{"formula": "UTl₂Na₃S₆", "sg": "C2/m", "xc": "DFT-r2SCAN", "net magnetization [T]": 0.039, "electron spin polarisation at εF [%]": -16}